When a B vacancy defect (v_B) in cubic BAs is calculated with r²SCAN with HSE06 band edges (remark: further charges may be stable), the zero-phonon energy for electron capture at a centre of charge 0 is 1.06 eV, the Franck–Condon shift for electron capture at charge 0 is 0.15 eV, the average vibrational quantum for electron capture by a centre of charge 0 is 51 meV, the HR factor S, lower limit (e⁻ capture, charge state 0) is 3.0, the classical activation energy for non-radiative electron capture by a centre of charge 0 is 1.36 eV and the emission peak energy for radiative electron capture in charge state 0 is 0.91 eV. We ran r²SCAN with HSE06 band edges on As on Y's site in zircon-type YAsO4 [I41/amd] (remark: further charges may be stable) and found that its zero-phonon energy for electron capture at a centre of charge +1 is 5.08 eV, its Franck–Condon shift for electron capture at charge +1 is 0.71 eV, its average vibrational quantum for electron capture by a centre of charge +1 is 75 meV, its HR factor S, lower limit (e⁻ capture, charge state +1) is 9.5, its classical activation energy for non-radiative electron capture by a centre of charge +1 is 6.68 eV and its emission peak energy for radiative electron capture in charge state +1 is 4.37 eV. We ran r²SCAN with HSE06 band edges on As on Al's site in CuPt-ordered GaAlAs2 [R3m] and found that its zero-phonon energy for hole capture at a centre of charge 0 is 0.97 eV, its Franck-Condon shift d_FC for capture of a hole by a center of charge 0 is 0.13 eV, its mean energy of the phonons coupled to hole capture by a centre of charge 0 is 28 meV, its Huang–Rhys factor S (lower bound, hole capture, q = 0) is 4.8, its crossing-point barrier for nonradiative multiphonon hole capture by the center in charge state 0 is 1.30 eV and its photoluminescence peak energy for radiative recombination of a valence-band hole with the defect in charge state 0 is 0.84 eV. We ran r²SCAN with HSE06 band edges on the Li self-interstitial (Li_i) in β-Li3TaO4 and found that its zero-phonon energy for hole capture at a centre of charge 0 is 4.98 eV, its Franck-Condon shift d_FC for capture of a hole by a center of charge 0 is 1.37 eV, its mean energy of the phonons coupled to hole capture by a centre of charge 0 is 66 meV, its Huang–Rhys factor S (lower bound, hole capture, q = 0) is 20.7, its crossing-point barrier for nonradiative multiphonon hole capture by the center in charge state 0 is 2.36 eV and its photoluminescence peak energy for radiative recombination of a valence-band hole with the defect in charge state 0 is 3.60 eV. We ran r²SCAN with HSE06 band edges on Ga on Ge's site in kyanite-type Al2GeO5 [P-1] (site 2i at 0.21 0.7 0.07) (remark: further charges may be stable) and found that its zero-phonon energy for electron capture at a centre of charge 0 is 4.20 eV, its Franck–Condon shift for electron capture at charge 0 is 1.36 eV, its average vibrational quantum for electron capture by a centre of charge 0 is 69 meV, its HR factor S, lower limit (e⁻ capture, charge state 0) is 19.8, its classical activation energy for non-radiative electron capture by a centre of charge 0 is 1.49 eV and its emission peak energy for radiative electron capture in charge state 0 is 2.84 eV. When interstitial O in ZnSb2O6 [P42/mnm] is calculated with r²SCAN with HSE06 band edges, the zero-phonon energy for electron capture at a centre of charge +1 is 2.14 eV, the Franck–Condon shift for electron capture at charge +1 is 1.98 eV, the average vibrational quantum for electron capture by a centre of charge +1 is 38 meV, the HR factor S, lower limit (e⁻ capture, charge state +1) is 52.2 and the classical activation energy for non-radiative electron capture by a centre of charge +1 is 0.00 eV. We ran r²SCAN+rVV10 with HSE06 band edges on Si vacancy in SiSe2 [P21/c] (site 4e at 0.36 0.2 0.36) (remark: further charges may be stable) and found that its zero-phonon energy for electron capture at a centre of charge 0 is 1.64 eV, its Franck–Condon shift for electron capture at charge 0 is 1.12 eV, its average vibrational quantum for electron capture by a centre of charge 0 is 24 meV and its classical activation energy for non-radiative electron capture by a centre of charge 0 is 0.06 eV.